Simulation summary

| Crystal | Space group | Method | Result |
|---|---|---|---|
| trigonal ordered Si0.5Sn0.5 | P-3m1, trigonal | PBE | unit cell volume (4 atoms) 111.7 Å³ |
| monoclinic SnRu2TeS2 | P21, monoclinic | PBE | volume of the unit cell (12 atoms) 228.1 Å³; volume per atom 19.01 Å³ |
| orthorhombic NaSi2N3 | Cmc21, orthorhombic | r2SCAN | volume of the unit cell 253.0 Å³; number of formula units Z 4 |
| Zn3(OH)2F4 | Pnnm | r2SCAN | cell volume (Z = 2) 218.2 Å³; volume per atom 9.920 Å³ |
| Zr4PdAu | P4/mmm | PET-MAD-S 1.6 (machine-learned potential) | unit cell volume 123.8 Å³; number of formula units Z 1 |
| rhombohedral Mo6PbS8 | R-3, rhombohedral | PBEsol | conventional cell volume (hexagonal axes, 45 atoms) 817.0 Å³ |
| orthorhombic Pd2Cu3Ga8 | Cmmm, orthorhombic | r2SCAN | cell volume V (26 atoms) 409.2 Å³ |
| CaDy2Ta2WN6 | Pnma | r2SCAN | unit-cell volume (48 atoms) 591.8 Å³ |
| LaPd2Au10 | Fmmm | r2SCAN | unit cell volume 981.2 Å³; number of atoms in the cell 52 |
| stannite Cu2ZnSiTe4 | I-42m, tetragonal | SevenNet-l3i5 (machine-learned potential) | cell volume V 434.5 Å³; number of atoms in the cell 16; volume per atom 27.16 Å³ |
| Mg3ZnGa3 | C2/m | PBEsol | unit cell volume (Z = 4) 526.4 Å³ |
| tetragonal ZrTi2InC | P4/mmm, tetragonal | PBEsol | unit cell volume (5 atoms) 80.49 Å³ |
| tetragonal AgCuCdGeSe4 | I-4, tetragonal | PBE0-1/3 | conventional cell volume (16 atoms) 395.8 Å³ |
| PbFCl-type bismuth oxybromide | - | HSEsol | volume of the unit cell (6 atoms) 126.1 Å³; volume per atom 21.02 Å³ |
| orthorhombic Ti3NbCo12 | Cmmm, orthorhombic | LAK | conventional cell volume 378.3 Å³; number of atoms in the cell 32; volume per atom 11.82 Å³ |
| tetragonal CaFI | P4/nmm, tetragonal | r2SCAN | volume of the unit cell 149.3 Å³; number of formula units Z 2 |